At the PBEsol level, Co3PtMn4 (space group Im-3m) shows a formation enthalpy of 0.00 eV atom⁻¹.
According to r2SCAN, FeRh6Pd (space group P4/mmm) has a formation enthalpy of -0.01 eV atom⁻¹.
According to r2SCAN, Pd6ZnSb2 (space group P-62m) has a formation enthalpy of -0.46 eV atom⁻¹.
At the LDA level, CdSn2Se3 (space group I4/mmm) shows a formation enthalpy of -0.43 eV atom⁻¹.